DFT results

At the PBEsol+DMFT level, TaNbCN (Pmm2) (on the lattice of TaWCN) shows a γ of 4.800 mJ/(mol K²).

According to PBEsol+DMFT, FeCo4In5 (P4/mmm) has a γ of 61.11 mJ/(mol K²).

At the PBEsol+DMFT level, VPd (Pmma) shows a γ of 9.182 mJ/(mol K²).

At the PBEsol+DMFT level, Sc5Co (C2/m) shows a γ of 20.952 mJ/(mol K²).

At the PBEsol+DMFT level, ScTiNi (P-62m) shows a γ of 4.824 mJ/(mol K²).

According to PBEsol+DMFT, Mo3Co2Ni (P-6m2) has a γ of 26.520 mJ/(mol K²).

According to PBEsol+DMFT, the (10-10) facet of Pt2PdSn6 (P-3m1) (3.9 Å film) has a γ of 8.226 mJ/(mol K²).

At the PBEsol+DMFT level, LiCaRuGa3 (R3m) (-1.5% biaxial strain in the (0001) plane) shows a γ of 12.006 mJ/(mol K²).

According to PBEsol+DMFT, Ni5SiSe2 (I4/mmm) has a γ of 11.648 mJ/(mol K²).

According to PBEsol+DMFT, ZrV2CuN (P4/mmm) has a γ of 12.045 mJ/(mol K²).

At the PBEsol+DMFT level, Sr2Rh4NiP3 (P-4m2) (+1% biaxial strain in the (100) plane) shows a γ of 26.11 mJ/(mol K²).

At the PBEsol+DMFT level, BaCaV2Ni2Sb4 (C222) shows a γ of 111.3 mJ/(mol K²).

At the PBEsol+DMFT level, Pd3Pt3Ge8 (P2/m) (P2/m order with 100% unlike pairs) shows a γ of 10.30 mJ/(mol K²).

At the PBEsol+DMFT level, Zr2Nb (I4/mmm) shows a γ of 12.579 mJ/(mol K²).

According to PBEsol+DMFT, CoCuSn (I4mm) (at 8 GPa) has a γ of 18.900 mJ/(mol K²).

According to PBEsol+DMFT, Mg5Ni (P4/mmm) has a γ of 6.930 mJ/(mol K²).